Computed values

Within HSE06, orthorhombic NbW₆Mo₅(001) in Immm (13.4 Å film) (remark: doubtful) is found to have a density of states within about 0.2 eV of the Fermi level of 0.485 states/eV per atom.
the largely disordered AlZr–a-Al₂O₃ interface was studied in r2SCAN (remark: a learned potential made the glass; this method failed its lab check), where its effective work function equals 3.776 eV.
Within r²SCAN+rVV10, 44.6SnO₂-41.1ZnO-14.3Ga₂O₃ glass (mol%) (remark: a learned potential made the glass) is found to have a density of 6.037 g/cm³, a Young's modulus of 120.913 GPa, a mean coordination of the cations of 5.038, a mean bond length of 2.007 Å and a formation energy of -1.770 eV/atom.
Sn in Pm-3m was studied in r2SCAN, where its nearest neighbours (Sn–Sn) equals 3.06 Å.
The (100) surface of CsLaP4O12 in P21 (ending in O over half a plane of O and PO, from the bulk band edges) was studied in r2SCAN, where its surface electron affinity equals 2.34 eV.
monoclinic KLiSrBr₄ in P2₁/m was studied in r²SCAN+rVV10, where its field gradient Vzz (K) equals -0.85 ×10²¹ V/m², its field gradient's asymmetry (K) equals 0.79, its quadrupole coupling size (K) equals 1.24 MHz, its highest NQR line (K) equals 0.679 MHz, its field gradient Vzz (Li) equals -0.037 ×10²¹ V/m² and its field gradient's asymmetry (Li) equals 0.26.
CaNi2Sn2 in I4/mmm was studied in r2SCAN, where its field gradient Vzz (Ca) equals -0.67 ×10²¹ V/m², its field gradient's asymmetry (Ca) equals 0.00, its quadrupole coupling size (Ca) equals 0.661 MHz, its highest NQR line (Ca) equals 0.142 MHz, its field gradient Vzz (Ni) equals -0.07 ×10²¹ V/m² and its field gradient's asymmetry (Ni) equals 0.00.
Within r2SCAN, Na2TiSiS5 in Cmc21 is found to have an energy above hull of 41 meV/atom, a cohesive energy of 4.17 eV/atom and a density of 2.49 g/cm³.